| Crystal | Space group | Case | Theory | Surface energy [J/m²] |
|---|---|---|---|---|
| GdTl3 | Pm-3m | (111) surface, ending in GdTl3 over GdTl3 | r2SCAN | 0.61 |
| Zr5CuSn3 | P63/mcm | (10-10) surface, ending in Sn over Zr | r2SCAN | 1.44 |
| NaCrTe2 | P63/mmc | (0001) surface | r2SCAN | 0.44 |
| Y3Te2Se | I4/mmm | (110) surface, 11.8 Å film | PBEsol | 0.42 |
| zinc-blende cadmium selenide(211) | - | - | r2SCAN+rVV10 | 0.61 |
| hexagonal La1 Mg1 Pt1(11-20) | P-62m, #189 | differently terminated | r2SCAN | 0.99 |
| orthorhombic Mg2 S1 Se2 Zn1(310) | Cmc21, #36 | - | r2SCAN+rVV10 | 0.60 |
| orthorhombic Ca2 H2 O5 Si1(001) | Pbca, #61 | terminated by Ca over O | r2SCAN | 1.08 |
| tetragonal Al1 Ca1 Ga3(100) | I4mm, #107 | 10.8 Å slab | PBEsol | 0.77 |
| Rh7Ni2 | P-31m | (0001) surface, 12.8 Å film | r2SCAN+rVV10 | 2.30 |
| tetragonal Al1 La1 O6 Sc1 Y1(210) | P42, #77 | - | r2SCAN | 1.59 |
| monoclinic Bi4 In1 S7(201) | Cm, #8 | - | r2SCAN+rVV10 | 0.25 |